Calculated properties

r²SCAN+DMFT at 600 K with no U on the anions run on GaTi2N in P63/mmc finished: weight of the conductivity under 0.5 eV by DMFT, as a share of the bands' = 99 %, daylight transmittance of a metal's 10 nm film by DMFT = 23 %, solar absorptance of a flat surface by DMFT = 44.2 %, absorption coefficient at 5000 nm by DMFT = 32.0 per μm, reflectance at 5000 nm by DMFT = 91 %, paramagnet's gap in DMFT's optics = 0.0 eV